GFN1-xTB (tight binding) gives Pd6Se [R-3m] a cell volume per atom of 15.7 Å³/atom.
r2SCAN+U predicts that NaNi2O4 [P2_1/m] has a cell volume per atom of 11.0 Å³/atom.